Calculated properties

crystal & space group & theory & result \\
\hline
Rb3AuGe4 & Pmmn & DFT (PBEsol) & cell volume (16 atoms) 515.6 Å³; volume per atom 32.22 Å³ \\
strontium zirconate & P4/mbm & SevenNet-l3i5 (machine-learned potential) & unit cell volume 144.3 Å³; number of formula units Z 2 \\
Sn3Ta2NbS6 & P63 & r2SCAN+rVV10 & unit cell volume 492.7 Å³; number of atoms in the cell 24 \\
Hf2ZrTe5Se & Cm & BEEF-vdW & cell volume V (Z = 2) 572.1 Å³; volume per atom 31.78 Å³ \\
antiperovskite Sr3SnO & Pm-3m & DFT-LDA & unit cell volume 127.6 Å³; number of formula units Z 1 \\
CdP2 & I4122 & r2SCAN+rVV10 & conventional cell volume 264.5 Å³; number of formula units Z 4; volume per atom 22.04 Å³ \\
SrLaPd6Au4 & Immm & MACE-MPA-0 (machine-learned potential) & unit cell volume 482.4 Å³; number of formula units Z 2; volume per atom 20.10 Å³ \\
MgLu2S3 & P-3m1 & HSE03 & cell volume 114.0 Å³; number of atoms in the cell 6; volume per atom 19.00 Å³ \\
LaCuIrP2 & I-4m2 & hybrid DFT (HSE06) & unit-cell volume (Z = 2) 165.1 Å³ \\
BaSrScHfO6 & F-43m & SevenNet-0 (machine-learned potential) & unit-cell volume (40 atoms) 583.0 Å³; volume per atom 14.57 Å³ \\
Pd3Au3Al2 & R-3m & MACE-MPA-0 (machine-learned potential) & unit cell volume (hexagonal axes, 24 atoms) 403.2 Å³; volume per atom 16.80 Å³ \\
C8H4Cr2O8P2 & Cmce & r2SCAN+rVV10 & volume of the unit cell 1303 Å³; number of atoms in the cell 96; volume per atom 13.57 Å³ \\
YAgO2 & P63/mmc & DFT (PBE) & volume of the conventional unit cell (Z = 2) 134.5 Å³ \\
K2LiBi & Cmcm & PET-MAD-S 1.6 (machine-learned potential) & unit cell volume 602.2 Å³; number of atoms in the cell 16 \\
Mg2CdZn2Se5 & I-4m2 & DFT (PBEsol) & conventional cell volume 500.4 Å³; number of formula units Z 2 \\
In3Bi3S8 & R-3m & DFT (PBEsol) & volume of the unit cell (hexagonal axes) 1106 Å³; number of formula units Z 3 \\
SnHf2SiO8 & Pmmm & SevenNet-l3i5 (machine-learned potential) & unit cell volume 139.5 Å³; number of formula units Z 1 \\
Al2NP & R3m & r2SCAN+rVV10 & unit cell volume (hexagonal axes) 178.9 Å³; number of formula units Z 3 \\
Cs2RbMgI5 & Immm & r2SCAN+rVV10 & conventional cell volume 851.6 Å³; number of formula units Z 2 \\
TaMoRu3Rh3 & P-6m2 & DFT (r2SCAN) & conventional cell volume 113.6 Å³; number of atoms in the cell 8 \\
Ge3TeSe2 & P3m1 & r2SCAN+rVV10 & volume of the conventional unit cell 145.6 Å³; number of formula units Z 1; volume per atom 24.26 Å³ \\
CsBr2 & I4/mmm & r2SCAN+rVV10 & conventional cell volume (Z = 4) 509.2 Å³ \\
BiPtTe & P213 & r2SCAN+rVV10 & conventional cell volume (12 atoms) 299.4 Å³ \\
InAl3O6 & R3 & DFT (r2SCAN) & cell volume V (hexagonal axes) 282.6 Å³; number of formula units Z 3; volume per atom 9.420 Å³ \\
Mg26NiO27 & Fm-3m & DFT (r2SCAN) & cell volume 1992 Å³; number of atoms in the cell 216 \\
ScAu4Zn3 & P4/mmm & N12 & cell volume 131.7 Å³; number of formula units Z 1 \\
molybdenum dichloride dioxide & Cc & r2SCAN+rVV10 & cell volume (Z = 4) 416.8 Å³ \\
LuAlB2O6 & R-3 & TM & unit cell volume (hexagonal axes) 285.1 Å³; number of formula units Z 3 \\
PrCd3 & Fm-3m & DFT (PBEsol) & unit cell volume (16 atoms) 372.6 Å³ \\
YBiO2S & P21/m & DFT (r2SCAN) & conventional cell volume (10 atoms) 183.9 Å³ \\
WGeSi & Cmcm & DFT (r2SCAN) & unit cell volume (12 atoms) 170.9 Å³ \\
RhCu & Pm-3m & optB88-vdW & cell volume V (Z = 1) 26.51 Å³ \\